Na3NbSe4 (Pmn21)
functional: PBE
volume of the conventional unit cell (Z = 2): 530.7 Å³
volume per atom: 33.17 Å³